Simulation summary

TiPdNiSn (space group F-43m) was studied in r²SCAN, where its energy of formation equals -0.48 eV per atom.
tetragonal MnCoPtAl (space group P4/nmm) was studied in r²SCAN, where its energy of formation equals -0.69 eV per atom.
Within r2SCAN+D3(BJ), AgAuF4 (space group Pmmm) (1 + 1 superlattice) is found to have an energy of formation of -1.06 eV per atom.
Within GGA-PBEsol, rhombohedral MgZn₆S₇ (space group R3m) is found to have an energy of formation of -0.89 eV per atom.
Co5NiSe8 (space group F-43m) was studied in MACE-MPA-0 (machine-learned potential), where its energy of formation equals -0.32 eV per atom.
rhombohedral NaAc₂WO₆ (space group R3̄) was studied in r2SCAN+U, where its energy of formation equals -3.02 eV per atom.
In the lab, Ca3P2 (phase not stated) shows a formation enthalpy of -506 kJ/mol (single crystal, 298 K). cubic Ca₃P₂ (space group Ia3̄) was studied in r2SCAN+rVV10, where its energy of formation equals -1.30 eV per atom.
cubic Pd₂S (space group I4̄3d) was studied in r2SCAN+rVV10, where its energy of formation equals -0.29 eV per atom.
Within r²SCAN, monoclinic Ca₁₀VO₄(PO₄)₅F₂ (space group Pm) is found to have an energy of formation of -3.25 eV per atom.
Within GGA-PBEsol, cubic CsNaTa₂O₆ (space group Fm3̄m) is found to have an energy of formation of -2.59 eV per atom.
monoclinic Sc₄B₃Bi (space group Cm) was studied in r²SCAN, where its energy of formation equals -0.70 eV per atom.
Within HSE06, cubic IrCu₂Al (space group F4̄3m) is found to have an energy of formation of -0.36 eV per atom.
tetragonal Ni₅Pt₃ (space group I4̄m2) was studied in GGA-PBEsol, where its energy of formation equals -0.07 eV per atom.
tetragonal BaCaH₂N₂ (space group I4₁md) was studied in GGA-PBEsol, where its energy of formation equals -0.70 eV per atom.
monoclinic Co₂(PO₄)Cl (space group C2/c) was studied in r2SCAN+U, where its energy of formation equals -1.86 eV per atom.
rhombohedral PtTe (space group R3̄m) was studied in r2SCAN+rVV10, where its energy of formation equals -0.37 eV per atom.
Within r²SCAN, tetragonal Ti₂CuGe (space group P4/mmm) is found to have an energy of formation of -0.39 eV per atom.
Within r²SCAN, hexagonal Y₂Ni₃Cu (space group P6₃/mmc) is found to have an energy of formation of -0.32 eV per atom.
triclinic NaGdZn₆V₁₆O₄₈ (space group P1) was studied in r²SCAN, where its energy of formation equals -2.42 eV per atom.
PdSCl2 (space group P-1) was studied in r2SCAN+rVV10, where its energy of formation equals -0.53 eV per atom.
Na3Tm2BiSe6 (space group C2/m) was studied in r2SCAN+rVV10, where its energy of formation equals -1.61 eV per atom.
monoclinic KV₄O₁₀ (space group Cm) was studied in r2SCAN+U, where its energy of formation equals -2.38 eV per atom.
Within r²SCAN, monoclinic Ce₄N₂Se₃ (space group C2/c) is found to have an energy of formation of -2.08 eV per atom.
Ta2WSiC4 (space group P3m1) was studied in OFR2, where its energy of formation equals 0.11 eV per atom.
Y3PdZn3 (space group Imm2) was studied in r²SCAN, where its energy of formation equals -0.52 eV per atom.
tetragonal Ba₂ZrHfO₆ (space group P4/mmm) was studied in MACE-MPA-0 (machine-learned potential), where its energy of formation equals -3.45 eV per atom.
trigonal Ca₂SnS₃ (space group P3̄m1) was studied in r²SCAN, where its energy of formation equals -1.74 eV per atom.
Within r²SCAN, triclinic Ag₅CuV₂O₈ (space group P1) is found to have an energy of formation of -1.29 eV per atom.
Within PET-OMAD-S (machine-learned potential), orthorhombic CdBe₃S₃Se (space group Pmm2) is found to have an energy of formation of -0.87 eV per atom.
Within HSE06+D3, orthorhombic Si₂Se (space group P2₁2₁2) is found to have an energy of formation of -0.10 eV per atom.
Within r2SCANh, In2SiTe (space group I-42d) is found to have an energy of formation of -0.20 eV per atom.
tetragonal Na₂HgSnSe₄ (space group I4̄) was studied in r2SCAN+rVV10, where its energy of formation equals -0.73 eV per atom.